DFT results

DFT-PBEsol predicts that FeIr4Ni4 (I4/mmm) (remark: another spin order may be lower) has a magnetic moment per formula unit of 3.57 μB. DFT-r2SCAN gives BFePd3 (Pm-3m) a magnetic moment per formula unit of 0.00 μB. WC predicts that GaPbV6 (Pm-3) has a magnetic moment per formula unit of 0.00 μB. DFT-PBE predicts that BaEuO2 (P4/mmm) (remark: another spin order may be lower) has a magnetic moment per formula unit of 7.00 μB. DFT-r2SCAN predicts that CLiSc (P4/nmm) has a magnetic moment per formula unit of 0.00 μB. DFT-HSE06 predicts that uvarovite (Ca3Cr2O12Si3) (remark: in its own antiferromagnetic order) has a magnetic moment per formula unit of 0.00 μB. r2SCAN+rVV10 predicts that rock-salt AsSn (Fm-3m) has a magnetic moment per formula unit of 0.00 μB. HSE06+D3 gives chalcopyrite CdSb2Si a magnetic moment per formula unit of 0.00 μB. DFT-r2SCAN predicts that CMn3Ta3 (I41md) has a magnetic moment per formula unit of 2.23 μB. DFT-r2SCAN predicts that Cl5CuNaTl2 (C2/c) has a magnetic moment per formula unit of 1.00 μB. DFT-PBE predicts that Hf2NiTe2 (R-3m) has a magnetic moment per formula unit of 0.00 μB. DFT-PBEsol predicts that half-Heusler MgCuSb (F-43m) has a magnetic moment per formula unit of 0.00 μB.